Task: estimate the hybrid DFT (HSE06) result for F on Se's site in Ba5Se4S in Immm (site 4j at 0.5 0 0.3).
Answer: transition level above valence band (+1/0) 2.80 eV and transition level below conduction band (+1/0) 0.04 eV

Q: What does r2SCAN with HSE06 band edges give for a silver antisite on the antimony site (AgSb) in α-silver antimony sulfide in C2/c, No. 15 (remark: further charges may be stable)?
A: The transition level above valence band (0/-2) is 0.58 eV and the transition level below conduction band (0/-2) is 1.54 eV.

Q: What does r2SCAN+rVV10 with HSE06 band edges give for nitrogen replacing selenium (NSe) in WMoTe2Se2 in P-6m2, No. 187?
A: The transition level above valence band (0/-1) is 0.07 eV and the transition level below conduction band (0/-1) is 0.98 eV.

Task: estimate the hybrid DFT (HSE06) result for Nb on Zr's site in cubic BaZrO3 in Pm-3m.
Answer: transition level above valence band (+1/0) 3.89 eV, transition level below conduction band (+1/0) 0.80 eV, transition level above valence band (0/-1) 4.32 eV and transition level below conduction band (0/-1) 0.37 eV

Task: estimate the r2SCAN+rVV10 with HSE06 band edges result for Cl on S's site in PtS2 in R-3m.
Answer: transition level above valence band (+1/0) 1.30 eV, transition level below conduction band (+1/0) 0.78 eV, transition level above valence band (0/-1) 1.83 eV and transition level below conduction band (0/-1) 0.24 eV

Q: What does DD-RSH-CAM give for a copper antisite on the zinc site (CuZn) in CuZn2AlS4 in I-42m, No. 121?
A: The transition level above valence band (+1/0) is 0.87 eV, the transition level below conduction band (+1/0) is 3.07 eV, the transition level above valence band (0/-1) is 1.90 eV and the transition level below conduction band (0/-1) is 2.04 eV.

Q: What does r2SCAN+rVV10 with HSE06 band edges give for carbon replacing antimony (CSb) in K6Na3GaSb4 in P63/mmc, No. 194 (6h site at (0.48, 0.96, 0.25))?
A: The transition level above valence band (+2/+1) is 0.29 eV, the transition level below conduction band (+2/+1) is 1.09 eV, the transition level above valence band (0/-1) is 1.12 eV and the transition level below conduction band (0/-1) is 0.26 eV.

Task: estimate the DFT (r2SCAN) result for iron at an interstitial site neighboring aluminum at a substitutional site (Fe_i–Al_Si) in silicon-I (remark: at or just beyond a band edge in HSE06).
Answer: transition level above valence band (0/-1) 0.63 eV

Q: What does r2SCAN with HSE06 band edges give for Ge on As's site in LiAsF6 in R-3 (remark: further charges may be stable)?
A: The transition level above valence band (0/-1) is 3.94 eV and the transition level below conduction band (0/-1) is 4.43 eV.

Q: What does DD-RSH-CAM give for lithium replacing calcium (LiCa) in Ca2Al2Sn2O9 in Pbcn, No. 60 (remark: further charges may be stable)?
A: The transition level above valence band (0/-1) is 2.69 eV and the transition level below conduction band (0/-1) is 3.97 eV.

Task: estimate the hybrid DFT (HSE06) result for hydrogen at an interstitial site (H_i) in tetraindium triselenide (In4Se3) in Pnnm, No. 58.
Answer: transition level above valence band (+1/0) 0.60 eV and transition level below conduction band (+1/0) 0.00 eV

Q: What does r2SCAN+rVV10 with HSE06 band edges give for a silver antisite on the niobium site (AgNb) in Ag3NbS4 in P-43m, No. 215 (remark: further charges may be stable)?
A: The transition level above valence band (+2/+1) is 0.01 eV, the transition level below conduction band (+2/+1) is 2.55 eV, the transition level above valence band (+1/0) is 0.20 eV, the transition level below conduction band (+1/0) is 2.36 eV, the transition level above valence band (0/-1) is 0.79 eV and the transition level below conduction band (0/-1) is 1.77 eV.

Q: What does DD-RSH-CAM give for Ba on Cs's site in CsNaTiO3 in Cmcm (remark: further charges may be stable)?
A: The transition level above valence band (+1/0) is 5.34 eV and the transition level below conduction band (+1/0) is 1.85 eV.

Task: estimate the DD-RSH-CAM result for interstitial H in Ba3Te2O9 in P63/mmc.
Answer: transition level above valence band (+1/-1) 4.56 eV and transition level below conduction band (+1/-1) 1.75 eV

Task: estimate the hybrid DFT (HSE06) result for C on O's site in SbO2F in Cc (site 4a at 0.24 0.38 0.26) (remark: further charges may be stable).
Answer: transition level above valence band (+4/+2) 2.03 eV, transition level below conduction band (+4/+2) 1.20 eV, transition level above valence band (+2/0) 2.36 eV, transition level below conduction band (+2/0) 0.87 eV, transition level above valence band (0/-2) 2.76 eV and transition level below conduction band (0/-2) 0.48 eV

Task: estimate the hybrid DFT (HSE06) result for hydrogen at an interstitial site (H_i) in ZnBe3Se4 in P-43m, No. 215.
Answer: transition level above valence band (+1/-1) 1.55 eV and transition level below conduction band (+1/-1) 2.01 eV

Q: What does hybrid DFT (HSE06) give for interstitial F in rhombohedral LaOF in R-3m?
A: The transition level above valence band (+1/-1) is 1.44 eV and the transition level below conduction band (+1/-1) is 4.41 eV.

Task: estimate the r2SCAN with HSE06 band edges result for nickel replacing zirconium (NiZr) in zirconium oxide (ZrO2) in P42/nmc, No. 137 (remark: further charges may be stable).
Answer: transition level above valence band (-1/-2) 2.32 eV and transition level below conduction band (-1/-2) 3.39 eV

Task: estimate the r2SCAN with HSE06 band edges result for nitrogen replacing sulfur (NS) in silver zinc tin sulfide (Ag2ZnSnS4) in I-4, No. 82.
Answer: transition level above valence band (0/-1) 0.71 eV and transition level below conduction band (0/-1) 0.92 eV

Q: What does hybrid DFT (HSE06) give for interstitial H in Tb3ONSe2 in C2/m (remark: 4f levels left out)?
A: The transition level above valence band (+1/-1) is 2.18 eV and the transition level below conduction band (+1/-1) is 0.75 eV.

Q: What does r2SCAN with HSE06 band edges give for lithium replacing beryllium (LiBe) in BeSiAsP in Cc, No. 9?
A: The transition level above valence band (0/-1) is 0.05 eV and the transition level below conduction band (0/-1) is 1.66 eV.

Task: estimate the hybrid DFT (HSE06) result for tin replacing antimony (SnSb) in schafarzikite-type MgSb2O4 (remark: further charges may be stable).
Answer: transition level above valence band (0/-1) 1.36 eV and transition level below conduction band (0/-1) 2.07 eV

Q: What does PBE0 give for phosphorus replacing silicon neighboring carbon replacing oxygen (PSi–CO) in alpha-quartz silicon dioxide (remark: the host may rearrange around C_O–P_Si(+3); C_O–P_Si(+3) may not be converged)?
A: The transition level above valence band (+3/+1) is 1.35 eV.

Q: What does DD-RSH-CAM give for a silver vacancy (VAg) in Ag2InGaTe4 in I-4, No. 82 (Wyckoff position 2a (0, 0, 0))?
A: The transition level above valence band (0/-1) is 0.04 eV and the transition level below conduction band (0/-1) is 1.37 eV.

Task: estimate the DFT (r2SCAN) result for germanium replacing aluminum neighboring germanium replacing aluminum (GeAl–GeAl) in α-aluminium oxide in R-3c, No. 167 (remark: some electrons of Ge_Al–Ge_Al(-4) may be the host's own).
Answer: transition level above valence band (-2/-4) 7.15 eV

Task: estimate the PBE0 result for an oxygen vacancy neighboring yttrium replacing hafnium (VO–YHf) in monoclinic hafnium dioxide in P21/c, No. 14.
Answer: transition level above valence band (+1/0) 4.26 eV, transition level above valence band (0/-1) 4.89 eV and transition level above valence band (-1/-2) 5.98 eV

Q: What does r2SCAN with HSE06 band edges give for an aluminum vacancy (VAl) in Sr6Sc2Al4O15 in C2, No. 5 (Wyckoff 4c, x = 0.19, y = 0.04, z = 0.76) (remark: further charges may be stable)?
A: The transition level above valence band (0/-2) is 1.87 eV, the transition level below conduction band (0/-2) is 3.90 eV, the transition level above valence band (-2/-3) is 2.05 eV and the transition level below conduction band (-2/-3) is 3.72 eV.

Task: estimate the r2SCAN with HSE06 band edges result for an aluminum interstitial (Al_i) in lutetium aluminum garnet (Lu3Al5O12) (remark: further charges may be stable).
Answer: transition level above valence band (+3/+2) 4.94 eV, transition level below conduction band (+3/+2) 1.70 eV, transition level above valence band (+2/+1) 5.38 eV and transition level below conduction band (+2/+1) 1.26 eV

Q: What does r2SCAN+rVV10 with HSE06 band edges give for interstitial Sb in Ga4AlSb5 in R3m?
A: The transition level above valence band (+1/0) is 0.39 eV, the transition level below conduction band (+1/0) is 0.57 eV, the transition level above valence band (0/-1) is 0.45 eV and the transition level below conduction band (0/-1) is 0.52 eV.

Q: What does r2SCAN with HSE06 band edges give for an oxygen interstitial (O_i) in ordered Mg0.5Cd0.5O in Cm, No. 8?
A: The transition level above valence band (+1/0) is 0.71 eV and the transition level below conduction band (+1/0) is 1.71 eV.

Q: What does hybrid DFT (HSE06) give for Cl on O's site in Na2Te2O5 in C2/c (site 8f at 0.15 0.5 0.25) (remark: further charges may be stable)?
A: The transition level above valence band (+1/-1) is 3.01 eV and the transition level below conduction band (+1/-1) is 1.08 eV.

Task: estimate the r2SCAN+rVV10 with HSE06 band edges result for lithium replacing calcium (LiCa) in SrCaTeSe in R3m, No. 160 (remark: further charges may be stable).
Answer: transition level above valence band (0/-1) 0.31 eV and transition level below conduction band (0/-1) 2.10 eV